Calculated properties

Q: What does r²SCAN give for K2GaH5 in No. 123 (at the lattice parameters of K2AlH5) (remark: without LO-TO splitting)?
A: The highest-frequency Γ mode without LO–TO splitting is 1461 cm⁻¹.